Simulation summary

| Formula | Symmetry | Case | Method | Osmium isomer shift δIS (rel. to Ir-189 source) [mm/s] |
|---|---|---|---|---|
| trigonal SrBiOsO₆ | P-31c, #163 | 189Os Mössbauer spectrum | DFT-r2SCAN | -1.40 |
| orthorhombic Sc₆OsZn₅ | Cmmm, #65 | 189Os Mössbauer spectrum | DFT-r2SCAN | -1.52 |